First-principles data

Crystal, Symmetry, Theory, Result
Zr2VO5(PO4), Aem2, PBEsol, unit cell volume (52 atoms) 722.8 Å³; volume per atom 13.90 Å³
zirconium niobium nitride ZrNb2N, P4/nmm, LDA, conventional cell volume 118.1 Å³; number of atoms in the cell 8; volume per atom 14.76 Å³
vanadium iron silicide VFe6Si, P4/mmm, r2SCAN, unit cell volume (Z = 1) 92.56 Å³
yttrium tantalum nitride YTaN, Cmcm, r2SCAN, cell volume V 195.0 Å³; number of atoms in the cell 12; volume per atom 16.25 Å³